According to r2SCAN+rVV10, HgSnBr2F4 [I-4m2] has a volume of the unit cell (Z = 2) of 330.6 Å³ and a volume per atom of 20.66 Å³.
At the HSE level, Sb4CuNiC2S4 [Cm] shows a volume of the unit cell (24 atoms) of 468.0 Å³ and a volume per atom of 19.50 Å³.
According to PET-OMat-S (machine-learned potential), Hf3CoGe2 [Pnma] has a volume of the unit cell of 429.7 Å³ and a number of formula units Z of 4.
According to Tersoff (force field), trigonal Ge2Si [#164] has a volume of the unit cell of 130.2 Å³, a number of formula units Z of 2 and a volume per atom of 21.71 Å³.
At the r2SCAN+U level, trigonal Mn5F6 [#162] shows a volume of the unit cell of 256.7 Å³, a number of formula units Z of 1 and a volume per atom of 23.34 Å³.
According to r²SCAN, LiMgRhF6 [P42nm] has a volume of the unit cell (Z = 2) of 196.6 Å³.
At the r²SCAN level, orthorhombic RuPd3Ni2Si3 [#38] shows a volume of the unit cell (18 atoms) of 233.7 Å³ and a volume per atom of 12.98 Å³.
At the r²SCAN level, BaMn4SiP2 [P4/mmm] shows a volume of the unit cell of 156.4 Å³ and a number of atoms in the cell of 8.
According to r²SCAN, rhombohedral LiHgSeI [#160] has a volume of the unit cell (hexagonal axes) of 370.3 Å³, a number of formula units Z of 3 and a volume per atom of 30.86 Å³.
According to LDA, orthorhombic Cd4SSeTe2 [#38] has a volume of the unit cell of 467.6 Å³, a number of atoms in the cell of 16 and a volume per atom of 29.22 Å³.
According to HSE, trigonal La4InAl3N8 [#152] has a volume of the unit cell of 730.1 Å³ and a number of atoms in the cell of 48.
According to r²SCAN, Cs2ReF2I4 [I4/mmm] (remark: doubtful) has a volume of the unit cell of 720.9 Å³ and a number of atoms in the cell of 18.
At the PET-OMAD-S (machine-learned potential) level, rhombohedral Zr2CO [#160] shows a volume of the unit cell (hexagonal axes, Z = 3) of 149.6 Å³.
According to r2SCAN+rVV10, monoclinic BaRhPtBi2 [#11] has a volume of the unit cell of 254.2 Å³ and a number of atoms in the cell of 10.
At the r²SCAN level, Zn2SiO4-III [Pnma] shows a volume of the unit cell of 346.5 Å³, a number of formula units Z of 4 and a volume per atom of 12.38 Å³.
At the HSE level, rhombohedral Ba3Er4O9 [#146] shows a volume of the unit cell (hexagonal axes, 48 atoms) of 792.0 Å³.
At the r²SCAN level, tetragonal In2Ga2AsSb3 [#115] shows a volume of the unit cell (8 atoms) of 242.5 Å³ and a volume per atom of 30.31 Å³.
At the GGA-PBEsol level, orthorhombic TiPtGe2 [#26] shows a volume of the unit cell of 130.5 Å³, a number of atoms in the cell of 8 and a volume per atom of 16.31 Å³.
At the r2SCAN+SOC level, rhombohedral CdPbS2 [#160] shows a volume of the unit cell (hexagonal axes) of 713.4 Å³ and a number of formula units Z of 6.
According to r²SCAN, orthorhombic Sm3Cu4Ge4 [#71] has a volume of the unit cell (22 atoms) of 400.6 Å³.
At the r²SCAN level, monoclinic CsRb2InBrCl3 [#6] shows a volume of the unit cell (Z = 1) of 306.9 Å³ and a volume per atom of 38.36 Å³.
At the r²SCAN level, tetragonal FeRh4Ga3 [#123] shows a volume of the unit cell of 107.6 Å³, a number of atoms in the cell of 8 and a volume per atom of 13.45 Å³.
At the EAM (force field) level, B11 AgTi [P4/nmm] shows a volume of the unit cell of 70.80 Å³ and a number of formula units Z of 2.
At the r2SCAN+D3(BJ) level, SnZnTe2 [P63mc] shows a volume of the unit cell (Z = 2) of 265.0 Å³ and a volume per atom of 33.13 Å³.
At the HSE level, monoclinic Bi4O3(BO3)2 [#14] shows a volume of the unit cell (60 atoms) of 828.0 Å³.
At the r²SCAN level, trigonal FrRbAg2Te2 [#164] shows a volume of the unit cell of 220.9 Å³ and a number of formula units Z of 1.
At the r²SCAN level, tetragonal TaWB [#127] shows a volume of the unit cell of 154.9 Å³ and a number of formula units Z of 4.
According to PET-OMat-S (machine-learned potential), CsCl-type FeV has a volume of the unit cell of 23.83 Å³, a number of atoms in the cell of 2 and a volume per atom of 11.91 Å³.
According to r²SCAN, tetragonal Ag2MnGaTe4 [#82] has a volume of the unit cell of 492.5 Å³ and a number of atoms in the cell of 16.
At the revTPSS level, RhSbS [Pmn21] shows a volume of the unit cell (Z = 2) of 113.9 Å³ and a volume per atom of 18.98 Å³.
At the optB88-vdW level, cubic Ti6TeSe [#200] shows a volume of the unit cell of 135.8 Å³, a number of formula units Z of 1 and a volume per atom of 16.98 Å³.
At the r2SCAN+rVV10 level, orthorhombic TlSn2Sb [#59] shows a volume of the unit cell (Z = 2) of 288.2 Å³.